Crystal	Symmetry	Case	Functional	Result
wurtz-stannite Cu2MgSiS4	-	Vac_Si center, in the growth that favours it most	r2SCAN with HSE06 band edges	defect formation energy ΔH_D,q (q = +1, E_F = E_V) 3.66 eV; defect formation energy ΔH_D,q (q = -3, E_F = E_V) 8.58 eV; defect formation energy ΔH_D,q (q = -4, E_F = E_V) 11.32 eV
cubic Hf1 Ru1 Te1	F-43m	-	r2SCAN meta-GGA	incompressibility 157 GPa
tetragonal Cu1 Sn1 Ti2	P4/mmm	-	r2SCAN meta-GGA	interband imaginary permittivity ε″ at 0.5 eV 25; interband imaginary permittivity ε″ at 0.75 eV 35; interband imaginary permittivity ε″ at 1 eV 36; interband imaginary permittivity ε″ at 1.25 eV 31; interband imaginary permittivity ε″ at 1.5 eV 23; interband imaginary permittivity ε″ at 2 eV 18
orthorhombic Eu1 Ge2 Ir1	Cmcm	-	r2SCAN meta-GGA	averaged Eu self-IFC 71 N/m; averaged Ir self-IFC 197 N/m; averaged Ge self-IFC 129 N/m
hexagonal Ga2 Hf1 Ni3	P63/mmc	-	r2SCAN meta-GGA	formation enthalpy -0.53 eV/atom
monoclinic Cu3 In3 O8	P21/c	at 600 K	r2SCAN meta-GGA	median mean free path of heat-carrying phonons 32 nm; median heat-carrier speed 2.8 km s⁻¹; median lifetime of the phonons responsible for heat conduction 9.0 ps
trigonal Bi2 Ca4 O9	P-3c1	at 300 K	r2SCAN meta-GGA	median mean free path of heat-carrying phonons 73 nm; median heat-carrier speed 2.8 km s⁻¹; median lifetime of the phonons responsible for heat conduction 24 ps
As2Te3 (001) (C2/m)/Si3Ge (110) (P-4m2) [diamond structure (100)] interface	-	-	r2SCAN+rVV10	minimum interfacial distance 2.41 Å; interface dipole potential 0.45 eV
trigonal Ba3 Mn1 O9 Ti2	P-3m1	-	r2SCAN+U	G 118 GPa; Young modulus 290 GPa; Poisson's ratio (μ) 0.23; density 6.27 g/cm³; bulk modulus (K) 177 GPa; A_U 0.15
tetragonal Mo3 Nb5	P4/mmm	-	r2SCAN meta-GGA	near-Fermi-level density of states (DOS, window half-width ≈ 0.2 eV) 0.816 states/eV per atom
rhombohedral Ba2 In1 Mg3	R-3m	-	r2SCAN meta-GGA	electron occupation of the 5p subshell per barium atom 6.0; centre of gravity of the occupied Ba 5p states with respect to the Fermi energy -14.03 eV; electron occupation of the 5s subshell per indium atom 1.7; centre of gravity of the occupied In 5s states with respect to the Fermi energy -5.09 eV; electron occupation of the 5p subshell per indium atom 3.4; centre of gravity of the occupied In 5p states with respect to the Fermi energy -1.49 eV
trigonal tripotassium sodium disulfate	P-3m1	-	r2SCAN meta-GGA	ratio of bulk to shear moduli (K/G) 1.63; longitudinal sound velocity 5.05 km s⁻¹; transverse elastic wave velocity v_t 2.93 km s⁻¹; average speed of sound 3.25 km s⁻¹; Debye temperature θ_D 398 K; minimum lattice thermal conductivity 1.0 W/(m·K)